Simulation summary

ScAgGa₆ in Cmmm | r2SCAN | states at the Fermi level per eV per atom of its element (Sc 3d): 0.69 | states at the Fermi level per eV per atom of its element (Ag 4d): 0.060 | states at the Fermi level per eV per atom of its element (Ga 4s): 0.098 | states at the Fermi level per eV per atom of its element (Ga 4p): 0.26
NaZnZr₂F₁₁ in C2/m, neutral missing Na atom (VNa), Na-rich | r2SCAN | unrelaxed formation energy: 7.76 eV
LaCuGeF in P4/nmm | r2SCAN | mean Bader charge (La): 1.85 e | mean Bader charge (Cu): -0.21 e | mean Bader charge (Ge): -0.78 e | mean Bader charge (F): -0.85 e
Au₄InSb in Cm | r2SCAN | shear modulus: 7.1 GPa | Young's modulus: 20.7 GPa | Poisson ratio: 0.46 | density: 12.8 g/cm³ | hydrostatic bulk modulus: 78.4 GPa | universal anisotropy index: 6.4
TaNbNi₄Ir₂ in Amm2 | r2SCAN | resistivity times mean free path along worst axis: 50.1 ×10⁻¹⁶ Ω m²
MgPd₂Ga₈ in C2/m | r2SCAN | width of hyperbolic range: 0.00 eV | mean interband ε2 from 800 to 2500 nm: 64
Ba2CuIn4Ga3 in P-4m2 | r2SCAN | states at the Fermi level per eV per atom of its element (Ba 5d): 0.34 | states at the Fermi level per eV per atom of its element (Cu 3d): 0.10 | states at the Fermi level per eV per atom of its element (In 5s): 0.050 | states at the Fermi level per eV per atom of its element (In 5p): 0.29 | states at the Fermi level per eV per atom of its element (Ga 4s): 0.027 | states at the Fermi level per eV per atom of its element (Ga 4p): 0.24
Mg₃Nb₆O₁₁ in P3̄m1, C replacing O (CO), site 3f at 0.5 0 0.5 | r2SCAN with HSE06 band edges (remark: further charges may be stable) | unpaired electrons (charge 0): 0.00 | unpaired electrons (charge -1): 1 | unpaired electrons (charge -2): 0.00